DFT results

Q: What does hybrid DFT (HSE06) give for titanium(III) oxyfluoride (P41212, No. 92)?
A: The computed E_gap is 2.65 eV.

Q: What does r2SCAN+rVV10 give for C19H17NO3 (P-1, No. 2)?
A: The E_hull is 164 meV atom⁻¹, the E_coh is 5.17 eV/atom and the density is 1.40 g/cm^3.

Q: What does AM05 give for Ba4Ge3Si (Cm, No. 8) (+1.6% [010] uniaxial strain)?
A: The electronic DOS in a window of about ±0.2 eV centered on the Fermi energy is 0.337 states/eV per atom.

Task: estimate the r2SCAN+rVV10 result for a-Si0.1Al0.07Te0.83O1.965 (remark: a learned potential made the glass; this method failed its lab check; its conductivities tend to be low).
Answer: harmonic (Allen-Feldman) thermal conductivity at 100 K 0.307 W/m-K, harmonic (Allen-Feldman) thermal conductivity at 150 K 0.394 W/m-K, harmonic (Allen-Feldman) thermal conductivity at 200 K 0.454 W/m-K, harmonic (Allen-Feldman) thermal conductivity at 250 K 0.497 W/m-K, harmonic (Allen-Feldman) thermal conductivity at 400 K 0.566 W/m-K and harmonic (Allen-Feldman) thermal conductivity at 500 K 0.589 W/m-K

Task: estimate the DFT (r2SCAN) result for PbCl2-type ytterbium dihydride.
Answer: hole effective mass along the c axis 25 m₀, mh* (∥ a) 29 m₀ and hole mass along the b-axis 43 m₀

Q: What does DFT (r2SCAN) give for AuBa3Rh (P21/m, No. 11)?
A: The density of states at the Fermi level with spin-orbit coupling is 0.80 per eV per atom.

Task: estimate the r2SCAN+U result for La2CoTiO6 (P21/c).
Answer: max. phonon frequency 699 cm⁻¹, phonon band center 310 cm⁻¹, equivalent Debye temperature for the first phonon frequency moment 594 K, largest gap in the phonon spectrum 66 cm⁻¹, ZPVE 57.6 meV atom⁻¹ and cV(298 K) 0.421 J g⁻¹ K⁻¹

Q: What does r2SCAN+rVV10 shifted to the HSE06 gap give for C14H10HgN6S2 (C2/c, No. 15)?
A: The threshold energy for direct absorption of 1 per micrometer is 3.44 eV, the computed absorption onset relative to the band gap is 0.27 eV, the threshold energy for direct absorption of 10 per micrometer is 3.69 eV, the α at 589 nm (direct transitions only) is 0.00 per μm and the photovoltaic efficiency limit of a 0.5 μm film from direct optical transitions is 1.6 %.

Task: estimate the DFT (r2SCAN) result for B2 RhZn.
Answer: shear elastic modulus 84 GPa and tensile modulus 221 GPa

Q: What does DFT (r2SCAN) give for the 155Gd Mössbauer parameters of GdO6Sr2W (C2/m, No. 12)?
A: The Gd isomer shift relative to the SmPd3 source is 0.46 mm/s, the eQV_zz(Gd) is 4.03 mm/s, the Vzz(Gd) is 9.15 ×10²¹ V/m² and the Gd quadrupolar asymmetry parameter ηQ is 0.98.

Q: What does r2SCAN with HSE06 band edges give for C on N's site in Sr3BN3 (P4/mmm) (site 2g at 0 0 0.34, in the growth that favours it most)?
A: The formation energy (charge 0, Fermi level at VBM) is 2.03 eV and the formation energy (charge -1, Fermi level at VBM) is 2.06 eV.

Task: estimate the HSE06+SOC result for p-type carriers in ClInO3Te (P21/c, No. 14).
Answer: (S²σ/τ)_max at T = 300 K 8.4 ×10¹⁰ W/(m K² s), (S²σ/τ)_max at T = 600 K 17 ×10¹⁰ W/(m K² s) and (S²σ/τ)_max at T = 900 K 25 ×10¹⁰ W/(m K² s)